Calculated properties

TiPd2 (I4/mmm, #139) was studied in r²SCAN, where its states at the Fermi level equals 0.65 per eV per atom.
Sr5Ta5O17(010) surface (Pnnm, #58) (top layer Sr, then O) was studied in r²SCAN, where its surface energy equals 0.57 J/m².